compound & symmetry & functional & vibrational entropy at 50 K [J/(mol K)] & vibrational entropy at 100 K [J/(mol K)] & vibrational entropy at 200 K [J/(mol K)] & vibrational entropy at 298 K [J/(mol K)] & vibrational entropy at 600 K [J/(mol K)] & vibrational entropy at 1000 K [J/(mol K)] \\
\hline
thallium cadmium trichloride (TlCdCl3) & #62 & r2SCAN+rVV10 & 44.5 & 98.5 & 172.0 & 219.5 & 305.0 & 368.0 \\